According to r²SCAN, trigonal Ca6N3ClF2 in P-3m1 has a smallest commensurate supercell area on Ge(001) with at most 2% strain of 177 Å² and a misfit strain for the best simple lattice match to Ge(001) of 12.6 %.

At the HSE level, triclinic Sr3CoNbO7 in P1 shows a largest magnitude of the magnetisation integrated over one Co-centred atomic sphere of 2.97 μ_B and a largest magnitude of the magnetisation integrated over one O-centred atomic sphere of 0.15 μ_B.

At the HISS level, orthorhombic Ca2PdZn2 in Immm shows a V/N of 22.6 Å^3/atom.

At the r²SCAN level, pentlandite-type Co8PdS8 shows a density of states at the Fermi energy of 0.41 per eV per atom.